Calculated properties

## Rb2U3TcO12 [R-3m]
r2SCAN meta-GGA results
energy above hull (E_hull): 43 meV/atom
cohesive energy (E_coh): 6.07 eV per atom
density: 6.05 g/cc
formation enthalpy with spin-orbit coupling: -2.882 eV per atom

## Rh2AlSi2 [P-3m1], (01-11) surface
the study of adsorption in HSE06 (starting from r²SCAN's structures) results
E_ad of H using HSE06: -0.177 eV
energy of adsorption of CO from the Heyd–Scuseria–Ernzerhof (HSE06) functional: -0.89 eV
HSE06-calculated ΔE_H* − ΔE_CO*: 0.72 eV

## lanthanum scandium telluride LaScTe2 [R-3m]
r²SCAN+rVV10 results
mean atomic volume: 29.2 Å^3/atom

## K3US4 [P2/c]
r²SCAN+rVV10 results
mean atomic volume: 28.1 Å^3/atom

## zinc sulphide (ZnS) [P3m1], at 300 kelvin
r2SCAN meta-GGA results
lattice contribution to the thermal conductivity parallel to a: 32 W/m·K
κ_L along b: 32 W/m·K
c-axis phonon thermal conductivity k_ph: 25 W/m·K
experiment: ZnS (sphalerite, F-43m): thermal conductivity 26.6 W/(m K); ZnS (wurtzite, P63mc): thermal conductivity 27 W/(m K) (in the basal plane)

## nickel gallium selenide NiGa2Se4 [P-3m1]
r²SCAN+rVV10 results
interlayer sliding barrier: 1.40 meV/Å²
interlayer sliding barrier (at the harder gap if there are two): 1.40 meV/Å²

## scandium palladium germanide Sc2Pd2Ge3 [Cmcm]
HSE06 hybrid DFT results
density of states N(E) averaged over approximately E_F ± 0.4 eV: 0.369 states/eV per atom

## ordered Mg0.8Zn0.2Au [P4/mmm]
r2SCAN meta-GGA results
free-carrier plasma energy without interband screening: 8.33 eV
smallest eigenvalue of the unscreened plasma frequency tensor: 7.84 eV
plasmonic figure of merit −ε′/ε″ at 633 nm: 1.7
solar absorptivity of the opaque material: 15 %
light transmittance τ_v of a 10 nm layer: 21 %
spectral width of the hyperbolic regime: 0.00 eV

## tetragonal YOF [P4/nmm], C on O's site
r²SCAN with HSE06 band edges results
PL band width W(300 K) for electron capture by the +2 state: 0.78 eV

## Sc2HfRh2 intermetallic [P-3m1]
PBEsol+DMFT results
long-time d-shell moment in the paramagnet (maximum over sites): 0.000 Bohr magnetons
max. d-shell μ_inst: 1.196 Bohr magnetons
ratio of the quasiparticle effective mass to the band mass: 1.012

## Zn2Si2As3P [C2]
HSE06 hybrid DFT results
E_form: -0.30 eV per atom

## (10-10)-oriented δ-Pd2Al3 surface [P-3m1], Al-terminated, with PdAl beneath
r2SCAN meta-GGA results
vacuum work function: 4.04 eV

## LaPdSi [I41md]
r2SCAN meta-GGA results
bulk modulus B: 99 GPa

## FeNiAl5 intermetallic [Amm2]
r2SCAN meta-GGA results
DOS at the Fermi level: 0.19 per eV per atom

## SmZnPO [R-3m]
r2SCAN meta-GGA results
remark: 4f levels left out
energy above hull (E_hull): 0.0 meV/atom
density: 6.34 g/cc

## Ba1 N8 O1 Si6 [Imm2], hole transport
r²SCAN + spin-orbit coupling results
peak thermoelectric power factor per relaxation time at room temperature: 21 ×10¹⁰ W/(m K² s)
peak thermoelectric power factor per relaxation time at 600 K: 31 ×10¹⁰ W/(m K² s)
peak thermoelectric power factor per relaxation time at 900 K: 34 ×10¹⁰ W/(m K² s)